formula & space group & theory & average volume per atom [Å^3/atom] \\
\hline
GaOF & Pnma & optB86b-vdW & 11.6 \\